Computed values

* AlGaLaMn₂Si (P4mm): MS-PBEl (remark: doubtful: it relaxed to a cell whose proportions differ from the given one's by over 8%) conventional cell volume 116.1 Å³, number of formula units Z 1